DFT results

| formula | space group | case | method | E_ads(N) from an ML potential on its own relaxed geometry without DFT relaxation [eV] |
|---|---|---|---|---|
| YCoNi | Imma | (101) surface | learned potential, on a structure that it relaxed and DFT didn't | -1.59 |